Simulation summary

Formula & Symmetry & Method & Result \\
\hline
tetragonal LaMnRuGe$_{2}$ & I-4m2 & r2SCAN + SOC & magnetocrystalline anisotropy constant 2.03 MJ/m³; magnetocrystalline energy 1.2 meV per magnetic atom; anisotropy field 15 T; κ (magnetic hardness) 4.60; theoretical limit of the magnetic energy product (BH)_max 24 kJ/m³; spin magnetisation 0.35 T \\
tetragonal Cu$_{2}$ZnMnTe$_{4}$ & I-42m & r2SCAN + SOC & magnetocrystalline anisotropy constant 1.28 MJ/m³; magnetocrystalline energy 1.7 meV per magnetic atom; spin magnetisation 0.17 T \\